Q: What does SevenNet-l3i5 (machine-learned potential) give for Sr₂SnTiO₆ (P4mm, tetragonal)?
A: The cell volume V is 132.1 Å³ and the number of formula units Z is 1.

Q: What does PET-OMAD-S (machine-learned potential) give for Hf₃SnO₈ (I4̄2m, tetragonal)?
A: The cell volume V (24 atoms) is 265.4 Å³.

Q: What does r2SCAN give for rhombohedral CaC₆?
A: The cell volume V (hexagonal axes) is 216.7 Å³ and the number of atoms in the cell is 21.

Task: estimate the r2SCAN result for Sr5CaSe6 (P-62m).
Answer: cell volume V 363.9 Å³, number of atoms in the cell 12 and volume per atom 30.32 Å³

Q: What does LDA give for PbPdPt2O6 (Cmmm)?
A: The cell volume V (Z = 2) is 241.5 Å³.

Task: estimate the Stillinger-Weber (force field) result for Cd₂Hg₃Te₅ (I4̄m2, tetragonal).
Answer: cell volume V 676.2 Å³, number of formula units Z 2 and volume per atom 33.81 Å³

Task: estimate the MACE-MPA-0 (machine-learned potential) result for Ag₃CuAl₃ (I4mm, tetragonal) (remark: doubtful: it relaxed to a cell whose proportions differ from the given one's by over 8%).
Answer: cell volume V 221.8 Å³ and number of formula units Z 2

Task: estimate the LDA result for CaTiO3 (R-3).
Answer: cell volume V (hexagonal axes) 348.4 Å³, number of formula units Z 6 and volume per atom 11.61 Å³

Task: estimate the LDA result for CaCu2Si (R-3m).
Answer: cell volume V (hexagonal axes) 203.2 Å³ and number of formula units Z 3

Q: What does HSE06+D3(BJ) give for CaThBr₆ (C2/m, monoclinic)?
A: The cell volume V (16 atoms) is 547.8 Å³.

Task: estimate the PBEsol result for delafossite CuScO2 (R-3m).
Answer: cell volume V (hexagonal axes, Z = 3) 151.0 Å³

Q: What does r2SCAN give for InGa₄Al₂As₇ (R3m, rhombohedral)?
A: The cell volume V (hexagonal axes, 42 atoms) is 990.1 Å³ and the volume per atom is 23.57 Å³.

Q: What does PET-MAD-S 1.6 (machine-learned potential) give for Al₅P₂As₃ (R3m, rhombohedral)?
A: The cell volume V (hexagonal axes) is 658.1 Å³ and the number of formula units Z is 3.

Q: What does r2SCAN give for Cs₂BeTiO₄ (F4̄3m, cubic)?
A: The cell volume V is 521.9 Å³ and the number of formula units Z is 4.

Task: estimate the PBEsol result for Pb₂SeTe (Fd3̄m, cubic).
Answer: cell volume V 1972 Å³ and number of formula units Z 16

Task: estimate the SevenNet-0 (machine-learned potential) result for Mg₂AgGaS₄ (I4̄2m, tetragonal).
Answer: cell volume V (16 atoms) 363.1 Å³ and volume per atom 22.70 Å³

Q: What does MACE-MPA-0+D3(BJ) (machine-learned potential) give for ScSb₃STe₅ (R3m, rhombohedral)?
A: The cell volume V (hexagonal axes) is 874.8 Å³, the number of formula units Z is 3 and the volume per atom is 29.16 Å³.

Task: estimate the r2SCAN result for Hf8Zn (I4/mmm).
Answer: cell volume V (Z = 2) 383.2 Å³

Task: estimate the PET-OMat-S (machine-learned potential) result for CaPb₄S₅ (Immm, orthorhombic).
Answer: cell volume V (20 atoms) 528.4 Å³

Task: estimate the r2SCAN result for Sr₄Ag₃Cd (Pmm2, orthorhombic).
Answer: cell volume V 261.0 Å³ and number of atoms in the cell 8

Task: estimate the r2SCAN result for Ni2ZrGe (P63/mmc).
Answer: cell volume V 113.9 Å³ and number of atoms in the cell 8

Task: estimate the BKS (force field) result for coesite (SiO2) (C2/c).
Answer: cell volume V 555.8 Å³ and number of atoms in the cell 48

Task: estimate the r2SCAN+rVV10 result for ordered Te₄I₀.₅Br₀.₅ (P1, triclinic).
Answer: cell volume V 352.4 Å³ and number of atoms in the cell 10

Q: What does PBEsol give for Cd₂SSe (P4̄m2, tetragonal)?
A: The cell volume V is 105.9 Å³ and the number of formula units Z is 1.

Task: estimate the r2SCAN+rVV10 result for GaP3N6 (Fdd2).
Answer: cell volume V (80 atoms) 862.4 Å³ and volume per atom 10.78 Å³

Q: What does HSE06 give for Ca₂Rh₂SiGeN₂ (P2₁/m, monoclinic)?
A: The cell volume V is 256.9 Å³ and the number of atoms in the cell is 16.

Task: estimate the r2SCAN result for Rh₂HfAl (P4/mmm, tetragonal).
Answer: cell volume V (4 atoms) 61.64 Å³

Q: What does SevenNet-l3i5 (machine-learned potential) give for Pb₂AlTaO₆ (Fm3̄m, cubic)?
A: The cell volume V (Z = 4) is 497.2 Å³.

Task: estimate the HSE06 result for HfAuAl (P63/mmc).
Answer: cell volume V 107.2 Å³ and number of formula units Z 2

Q: What does PBEsol give for Rb₄IrS₄ (C2/m, monoclinic) (remark: not the ground state)?
A: The cell volume V (18 atoms) is 559.1 Å³.

Task: estimate the PBE result for ZrTaAl₂ (P4/mmm, tetragonal).
Answer: cell volume V 72.08 Å³ and number of formula units Z 1

Q: What does PET-OMAD-S (machine-learned potential) give for Nb4V2Mo3 (P-3m1)?
A: The cell volume V (9 atoms) is 141.7 Å³ and the volume per atom is 15.75 Å³.